Calculated properties

Compound; Space group; Functional; Result
BaPbTi2O6; I4mm; r²SCAN; volume 13 Å³ per atom
inverse perovskite InLa₃N; -; rev-vdW-DF2; density of states within about 0.2 eV of the Fermi level 0.481 states/eV per atom